Nb2Pd3Cu (space group P4/mmm) by r²SCAN => bulk resistivity times mean free path along the axis where the product is largest 11.3 ×10⁻¹⁶ Ω m²
Co6NiRh (space group Amm2) by r²SCAN => bulk resistivity times mean free path along the axis where the product is largest 8.38 ×10⁻¹⁶ Ω m², transport spin polarization P_t 54 %
YMnS3 (space group Pnma) by r²SCAN => bulk resistivity times mean free path along the axis where the product is largest 396 ×10⁻¹⁶ Ω m², transport spin polarization P_t 100 %
CoRh2Pt (space group P4/mmm) by r²SCAN => bulk resistivity times mean free path along the axis where the product is largest 6.87 ×10⁻¹⁶ Ω m², transport spin polarization P_t -3 %
Y2MgPt3Si4 (space group P-4m2) by r²SCAN => bulk resistivity times mean free path along the axis where the product is largest 39.5 ×10⁻¹⁶ Ω m²
Y3Rh2Sn3 (space group Cmcm) by r²SCAN => bulk resistivity times mean free path along the axis where the product is largest 33.7 ×10⁻¹⁶ Ω m²
FeNi9Al2 (space group P4/mmm) by r²SCAN => bulk resistivity times mean free path along the axis where the product is largest 17.1 ×10⁻¹⁶ Ω m², transport spin polarization P_t 49 %
Y2ZrIn3 (space group P4/mmm) by r²SCAN => bulk resistivity times mean free path along the axis where the product is largest 29.8 ×10⁻¹⁶ Ω m²
ZnIn4 (space group I4/m) by r²SCAN => bulk resistivity times mean free path along the axis where the product is largest 7.73 ×10⁻¹⁶ Ω m²
Sc3MgCo2 (space group P4/mmm) by r²SCAN => bulk resistivity times mean free path along the axis where the product is largest 29.2 ×10⁻¹⁶ Ω m², transport spin polarization P_t 88 %
Ag2GaTe3 (space group Cc) by r2SCAN+rVV10 => bulk resistivity times mean free path along the axis where the product is largest 47.6 ×10⁻¹⁶ Ω m²
LaAg4ZnAl2 (space group R-3m) by r²SCAN => bulk resistivity times mean free path along the axis where the product is largest 24.2 ×10⁻¹⁶ Ω m²
C10H8Br4Cu2S8 (space group P21/c) by r2SCAN+rVV10 => bulk resistivity times mean free path along the axis where the product is largest 511 ×10⁻¹⁶ Ω m²
YMnSi (space group P4/nmm) by r²SCAN => bulk resistivity times mean free path along the axis where the product is largest 97.3 ×10⁻¹⁶ Ω m²
Cu4Zn3Ga2 (space group R-3m) by r²SCAN => bulk resistivity times mean free path along the axis where the product is largest 10.0 ×10⁻¹⁶ Ω m²
Sc2RhPt3Si4 (space group P-4m2) by r²SCAN => bulk resistivity times mean free path along the axis where the product is largest 14.9 ×10⁻¹⁶ Ω m²
SrPd4Te2 (space group P42/mnm) by r²SCAN => bulk resistivity times mean free path along the axis where the product is largest 58.6 ×10⁻¹⁶ Ω m²
Ca2Cu2Zn (space group C2/c) by r²SCAN => bulk resistivity times mean free path along the axis where the product is largest 22.0 ×10⁻¹⁶ Ω m²
Sr2CaYS4 (space group P2/m) by r²SCAN => bulk resistivity times mean free path along the axis where the product is largest 33.2 ×10⁻¹⁶ Ω m²
In3Sn4Bi (space group Pmn21) by r²SCAN => bulk resistivity times mean free path along the axis where the product is largest 18.3 ×10⁻¹⁶ Ω m²
Sc2NiIr3 (space group R-3m) by r²SCAN => bulk resistivity times mean free path along the axis where the product is largest 12.3 ×10⁻¹⁶ Ω m²
Ca5CuAg4 (space group P4/mmm) by r²SCAN => bulk resistivity times mean free path along the axis where the product is largest 10.3 ×10⁻¹⁶ Ω m²
Ba2Au6InGa (space group C2/m) by r²SCAN => bulk resistivity times mean free path along the axis where the product is largest 34.4 ×10⁻¹⁶ Ω m²
Sc5Pd2Au (space group I4/mcm) by r²SCAN => bulk resistivity times mean free path along the axis where the product is largest 31.1 ×10⁻¹⁶ Ω m², transport spin polarization P_t -3 %